{"compound": "Ti3B2C2", "space_group": "R-3m", "method": "DFT (r2SCAN)", "unit cell volume (hexagonal axes, Z = 3) [Å³]": 198.9}
{"compound": "CoKCl3", "space_group": "P4/mmm", "method": "r²SCAN+rVV10", "unit cell volume [Å³]": 109.8, "number of formula units Z": 1, "volume per atom [Å³]": 21.97}
{"compound": "ordered Sr0.25Ca0.75S", "space_group": "P4/mmm", "method": "DFT (r2SCAN)", "volume of the conventional unit cell [Å³]": 194.5, "number of atoms in the cell": 8}
{"compound": "In3BAs4", "space_group": "Pm", "method": "DFT (LDA)", "cell volume V (Z = 1) [Å³]": 187.8, "volume per atom [Å³]": 23.48}
{"compound": "hafnia", "space_group": "Pa-3", "method": "hybrid DFT (HSE06)", "unit cell volume [Å³]": 137.4, "number of formula units Z": 4, "volume per atom [Å³]": 11.45}
{"compound": "CdSbO2Cl", "space_group": "P21/m", "method": "SevenNet-0+D3(BJ) (machine-learned potential)", "conventional cell volume [Å³]": 182.0, "number of formula units Z": 2}
{"compound": "TaNi", "space_group": "P21/m", "method": "DFT (r2SCAN)", "cell volume [Å³]": 56.30, "number of atoms in the cell": 4}
{"compound": "IrV", "space_group": "Pmma", "method": "DFT (r2SCAN)", "unit cell volume (4 atoms) [Å³]": 54.65, "volume per atom [Å³]": 13.66}
{"compound": "In5RuLa", "space_group": "P4/mmm", "method": "SCAN", "unit-cell volume (Z = 1) [Å³]": 167.3, "volume per atom [Å³]": 23.89}
{"compound": "palladium diphosphide", "space_group": "Pa-3", "method": "PET-MAD-S 1.6 (machine-learned potential)", "cell volume V [Å³]": 189.5, "number of atoms in the cell": 12, "volume per atom [Å³]": 15.79}
{"compound": "ordered Ta0.25Nb0.75O2", "space_group": "Cmmm", "method": "MACE-MPA-0 (machine-learned potential)", "unit cell volume [Å³]": 292.8, "number of atoms in the cell": 24}
{"compound": "Al4In2N5Sb", "space_group": "P3m1", "method": "vdW-DF3-opt2", "cell volume V (12 atoms) [Å³]": 176.7}
{"compound": "RuTa3", "space_group": "P4/mmm", "method": "DFT-PBEsol", "unit-cell volume [Å³]": 66.17, "number of formula units Z": 1}
{"compound": "BiAuS2", "space_group": "P1", "method": "r²SCAN+rVV10", "unit cell volume [Å³]": 215.3, "number of atoms in the cell": 8, "volume per atom [Å³]": 26.91}
{"compound": "brookite titania", "space_group": "Pbca", "method": "MACE-MPA-0 (machine-learned potential)", "cell volume V (24 atoms) [Å³]": 265.8, "volume per atom [Å³]": 11.07}
{"compound": "C14H9LaN2O10", "space_group": "P-1", "method": "r²SCAN+rVV10", "unit cell volume (72 atoms) [Å³]": 697.0, "volume per atom [Å³]": 9.680}
{"compound": "ScMnSn", "space_group": "Pnma", "method": "DFT-PBEsol", "volume of the unit cell (Z = 4) [Å³]": 230.7}
{"compound": "zinc germanium arsenide", "space_group": "P-4m2", "method": "DFT-PBEsol", "volume of the conventional unit cell [Å³]": 89.47, "number of formula units Z": 1}
{"compound": "AgAu", "space_group": "R-3m", "method": "DFT (r2SCAN)", "unit-cell volume (hexagonal axes) [Å³]": 104.3, "number of formula units Z": 3}
{"compound": "Dy4B6O15", "space_group": "C2/c", "method": "DFT (r2SCAN)", "cell volume (100 atoms) [Å³]": 948.0}
{"compound": "Zn5NiHf", "space_group": "P4/mmm", "method": "DFT (r2SCAN)", "cell volume [Å³]": 107.2, "number of atoms in the cell": 7}
{"compound": "In2Ba3O4S2", "space_group": "I4/mmm", "method": "DFT-PBEsol", "conventional cell volume [Å³]": 430.8, "number of atoms in the cell": 22, "volume per atom [Å³]": 19.58}
{"compound": "YAl3N4", "space_group": "Pmmm", "method": "PET-OMAD-S (machine-learned potential)", "cell volume V (Z = 1) [Å³]": 80.03}
{"compound": "Ag", "space_group": "Fm-3m", "method": "revPBE", "unit-cell volume [Å³]": 73.74, "number of atoms in the cell": 4}
{"compound": "chalcopyrite CdGeAs2", "space_group": "I-42d", "method": "AM05", "unit cell volume [Å³]": 404.6, "number of formula units Z": 4}
{"compound": "CsNiI3", "space_group": "P63/mmc", "method": "DFT-PBE", "unit cell volume (10 atoms) [Å³]": 396.5, "volume per atom [Å³]": 39.65}
{"compound": "lithium indium oxide", "space_group": "Cmmm", "method": "DFT-PBEsol", "cell volume [Å³]": 215.2, "number of formula units Z": 4, "volume per atom [Å³]": 13.45}
{"compound": "AgMgKTe2", "space_group": "I-4m2", "method": "DFT (LDA)", "unit cell volume [Å³]": 284.4, "number of formula units Z": 2, "volume per atom [Å³]": 28.44}
{"compound": "PdRuSc2", "space_group": "Fm-3m", "method": "hybrid DFT (HSE06)", "volume of the unit cell [Å³]": 270.7, "number of formula units Z": 4}
{"compound": "Al3Cu2Ru5", "space_group": "P2/m", "method": "PW91", "volume of the conventional unit cell (10 atoms) [Å³]": 133.8}
{"compound": "FeIr2Al4", "space_group": "P4/mmm", "method": "MACE-MPA-0 (machine-learned potential)", "cell volume (Z = 2) [Å³]": 202.1}
{"compound": "CoRu2Mo", "space_group": "P4/mmm", "method": "PET-OMat-S (machine-learned potential)", "cell volume [Å³]": 53.51, "number of atoms in the cell": 4}